Computed values

With r2SCAN+rVV10, we obtain for an anti-ThCr2Si2-type Gd2BiO2 (101)/pyrochlore Bi2Ru2O7 (111) junction a work of separation of 1.94 J/m2, a minimum atom–atom distance between film and substrate of 2.21 angstrom and a work function difference (Gd2BiO2 minus Bi2Ru2O7) of -3.16 eV. With r2SCAN+rVV10, we obtain for Ir(111) on Ni2Si(210) (Co2Si structure) (remark: this method failed its lab check) a work of separation of 4.25 J/m2, a W_adh (upper limit 2 × metal surface energy) of 4.25 J/m2 and a wetting angle of 62 °. With r2SCAN+rVV10, we obtain for a L12 Ni3Si (110)/rock-salt MgO (100) junction (remark: this method failed a lab check: work of separation) a work of separation of 1.58 J/m2. Calculations on Pa-3 PdSb2(110) on I-42d AgInS2(101) with r2SCAN+rVV10 (remark: this method failed a lab check: work of separation) yield a work of separation of 0.90 J/m2. With r2SCAN+rVV10, we obtain for I222 Ag2BaSnS4(001) on Fm-3m Tl2PtCl6(100) a work of separation of 0.333 J/m2, a minimum atom–atom distance between film and substrate of 3.22 angstrom and an interface dipole of 0.141 eV. Calculations on P63/mmc MnAs(10-10) on Fm-3m Cu(110), fit 4 with r2SCAN+rVV10 yield a work of separation of 2.06 J/m2, a minimum atom–atom distance between film and substrate of 2.39 angstrom and a work function difference (MnAs minus Cu) of 0.349 eV. Calculations on a tetragonal Zr3Si (100)/orthorhombic Cr3C2 (001) junction with r2SCAN+rVV10 yield a work of separation of 4.28 J/m2, a minimum atom–atom distance between film and substrate of 2.32 angstrom and a work function difference (Zr3Si minus Cr3C2) of -1.08 eV. Calculations on a fcc Ag (110)/mullite-type Bi2Al4O9 (100) junction with r2SCAN+rVV10 (remark: this method failed a lab check: work of separation) yield a work of separation of 0.846 J/m2.